DFT results

| Crystal | Space group | Case | Theory | Result |
|---|---|---|---|---|
| V2O5P | I41/amd | - | r2SCAN+U | N_3d(E_F) of V in states/(eV·V atom) 0.19; N_3p(E_F) of P in states/(eV·P atom) 0.001; N_2p(E_F) of O in states/(eV·O atom) 0.016 |
| Zn3CdSeTe3 | Amm2 | - | DFT (r2SCAN) | lowest ω_opt(Γ) (< 0 if imaginary) 39.64 1/cm |
| InY2La2 | R-3m | - | DFT (r2SCAN) | electric field gradient V_zz at In -4.27 ×10²¹ V/m²; indium electric field gradient (EFG) asymmetry parameter 0.00; absolute value of the nuclear quadrupole coupling constant of indium 79.7 MHz; highest ν_NQR(In) 13.3 MHz |
| SnRaSeS2 | Pnma | - | HSE06+D3 | calculated direct band gap 1.59 eV; calculated E_gap with SO coupling 1.19 eV; ρ_calc 6.32 g/cc; signed distance to the hull of all other phases (positive above) 4 meV atom⁻¹ |
| Na8CeSi6O18 | R-3m | - | DFT (r2SCAN) | convex hull distance ΔE_hull 12 meV atom⁻¹; atomization energy per atom 5.52 eV/atom; ρ_calc 3.07 g/cc |
| Al2InScN4 | P-4m2 | - | DFT (PBEsol) | static relative permittivity 11 |
| InNaO2 | R-3m | absolute temperature 600 K | DFT (r2SCAN) | median group velocity v_g of the heat carriers in the most thermally resistive direction 2.4 km/s; median τ of heat-carrying phonons along the direction of lowest κ 7.5 ps |
| Ga2IrSc | Cmcm | - | DFT (r2SCAN) | electron occupation of the 4p subshell per gallium atom 2.3; occupied Ga 4p band center relative to the Fermi level -3.47 eV |
| Ca8Ni2Ag | P-1 | - | DFT (r2SCAN) | stiffness coefficient c24 0.1 GPa; stiffness coefficient c25 -0.8 GPa; stiffness coefficient c26 -2.8 GPa; stiffness coefficient c34 2.2 GPa; stiffness coefficient c35 5.7 GPa; stiffness coefficient c36 -3.3 GPa |
| Ni2PtSe6 | C2/m | - | r2SCAN+rVV10 | bare intraband plasma frequency ħω_p 3.54 eV; lowest unscreened intraband plasma energy over electric-field directions 3.38 eV; energy of the lowest plasmon mode 21.37 eV; Q_LSP (−ε′/ε″) at 633 nm 0.02; fraction of incident sunlight absorbed by an opaque specimen 42 %; VLT (10 nm film) 21 % |
| ZnGePAs | Cc | - | PET-OMAD-S+D3(BJ) (machine-learned potential) | formation energy per atom -0.1 eV/atom |
| InPd2 | Pnma | Pt atom occupying a Pd lattice site (site 1 of 2), substituted fraction x = 1/16 | DFT (r2SCAN) | a-axis length 5.664 Å; unit-cell edge length b 4.226 Å; c-axis length 8.285 Å; average distance from the dopant site to its 12 nearest neighbors 2.874 Å; relative variation of the volume per atom 0.058 % |
| AlIn2PAs2 | Pm | uniaxial [001] strain of -1% | DFT (PBEsol) | m_h* (harmonic average over directions) 0.101 m₀; energy difference ΔE with respect to the unstrained lattice 0.848 meV atom⁻¹; uniaxial stress (+ tensile, − compressive) -1.055 GPa |
| GaMn2Si | Cmmm | - | vdW-DF-cx | density of states N(E) averaged over approximately E_F ± 0.4 eV 0.693 states/eV per atom; spin polarization around the Fermi energy -47.50 %; maximum local spin moment 1.938 μB |
| MgSr2Sb2 | Cmc21 | Li atom occupying a Mg lattice site | hybrid DFT (HSE06) | charge-state transition level (0/-) referenced to the VBM 0.05 eV; charge-state transition level (0/-) under the CBM 1.32 eV |
| AgCuPtO4 | C2/m | - | DFT (r2SCAN) | net magnetic moment μ 0.0 μ_B/atom |
| Al2MgSrGe2 | P-3m1 | - | DFT (r2SCAN) | real part of the dielectric constant at a wavelength of 633 nm 0.93; absorptive part ε_2 of the complex permittivity for 633 nm light 23 |
| TaNbMo6 | P4/mmm | 1 + 1 superlattice | DFT (r2SCAN) | ρ_calc 10.90 g/cc; average distance from each atom to its closest neighbor 2.759 Å; a-axis length 4.505 Å; c-axis length 6.379 Å; average distance from Nb to its 8 nearest neighbors 2.758 Å; average distance from Ta to its 8 nearest neighbors 2.761 Å |
| Bi25FeO40 | P23 | - | r2SCAN+U | net magnetic moment μ 0.1 μ_B/atom |
| Mg8IrSn2 | Immm | - | DFT (r2SCAN) | elastic shear modulus 23.9 GPa; Young's modulus E 62.3 GPa; Poisson's coefficient ν 0.30; ρ_calc 4.46 g/cc; bulk modulus (K) 52.5 GPa; universal anisotropy index A^U 1.4 |
| SO3 | P21/c | +3% biaxial strain in the (001) plane, other dimensions held | HSE06+BSE | lowest direct exciton binding energy 2.347 eV; optical gap (lowest bright exciton) 5.525 eV; lowest photon energy hν with α ≥ 10 μm⁻¹ 5.395 eV; power reflection coefficient at 589 nm 6.419 %; n at 589 nm 1.679 |
| YBiTe | P4/nmm | - | r2SCAN+rVV10 | bulk modulus B_0 63 GPa |
| TiMnSr2O6 | P4/mmm | - | r2SCAN+U | mean Bader effective charge Q_B of Sr 1.63 e; mean Bader effective charge Q_B of Mn 2.03 e; mean Bader effective charge Q_B of Ti 2.36 e; mean Bader effective charge Q_B of O -1.27 e |
| CuPdBa3 | P21/m | - | DFT (r2SCAN) | DOS at E_F 0.62 per eV per atom |
| Sr2MgGe2O7 | P-421m | - | r2SCAN shifted to the HSE06 gap | zero-frequency electronic refractive index 1.69; ε_inf 2.85; n at 589 nm 1.71; long-wavelength birefringence 0.042; birefringence value (Δn) at λ = 589 nm 0.044; Abbe value 50 |
| Sc2Ba9Si6O24 | R-3 | - | DFT (r2SCAN) | effective hole mass parallel to the ab plane 10 m₀; hole mass parallel to the c-axis 7.5 m₀ |
| DyVB4 | Pbam | - | DFT (r2SCAN) | L* (CIELAB colour) 74; a* 0.00; b* value 1; C* (CIELAB color) 1 |
| LiNa2BO3 | C2 | - | DFT (r2SCAN) | average volume per atom 11 Å³ per atom |
| In2Zn2Ba3Ge4 | P-3m1 | - | DFT (r2SCAN) | mean Bader effective charge Q_B of Ba 1.27 e; mean Bader effective charge Q_B of Zn -0.08 e; mean Bader effective charge Q_B of In 0.36 e; mean Bader effective charge Q_B of Ge -1.09 e |
| Tl5Se2I | I4/mcm | - | r2SCAN and r2SCAN+rVV10 | maximum polar-mode LO frequency ω_LO 131 1/cm |
| RuOsP4 | P2/m | - | DFT (PBEsol) | formation energy per atom -0.6 eV/atom |
| SnAuSr | P-6m2 | - | DFT (r2SCAN) | absorptive part of the interband relative permittivity at 0.5 eV 10; absorptive part of the interband relative permittivity at 0.75 eV 9.0; absorptive part of the interband relative permittivity at 1 eV 13; absorptive part of the interband relative permittivity at 1.25 eV 12; absorptive part of the interband relative permittivity at 1.5 eV 7.6; absorptive part of the interband relative permittivity at 2 eV 20 |